Computed values

crystal  method  remark  result
bilayer with HfNI on top of InSe  r2SCAN+rVV10  -  binding energy between the layers 13.3 meV Å⁻²; interlayer distance 3.64 angstrom; interfacial dipole -0.101 eV
CF on arsenene  r2SCAN+rVV10  -  binding energy between the layers 12.0 meV Å⁻²; interlayer distance 3.19 angstrom
bilayer with GeS on top of SnS2  r2SCAN+rVV10  -  binding energy between the layers 15.2 meV Å⁻²; interlayer distance 3.30 angstrom; interfacial dipole -0.0751 eV
bilayer with SnSe2 on top of SnSb2Te4  r2SCAN+rVV10  unreliable, as it has next to no gap  binding energy between the layers 14.0 meV Å⁻²; interlayer distance 3.49 angstrom; interfacial dipole 0.195 eV
bilayer with MoTeSe on top of Mo0.5W0.5Te2  r2SCAN+rVV10  -  binding energy between the layers 17.54 meV Å⁻²; interlayer distance 3.673 angstrom; interfacial dipole 0.117 eV
PtTeS on MoS2  r2SCAN+rVV10  -  binding energy between the layers 16.22 meV Å⁻²; interlayer distance 3.384 angstrom; interfacial dipole 0.088 eV
bilayer with PbFI on top of phosphorene  r2SCAN+rVV10  -  binding energy between the layers 13.2 meV Å⁻²; interlayer distance 3.64 angstrom; interfacial dipole -0.138 eV
bilayer with GaTe on top of HfS2  r2SCAN+rVV10  -  binding energy between the layers 13.0 meV Å⁻²; interlayer distance 3.56 angstrom; interfacial dipole -0.105 eV